DFT results

According to r2SCAN+U, CmVO₄ (space group I4₁/a) has a shear modulus of 58 GPa and a Young's modulus of 153 GPa. According to r2SCAN, Cu2SnS2Cl2 (space group R-3m) has a shear modulus of 13 GPa and a Young's modulus of 34 GPa.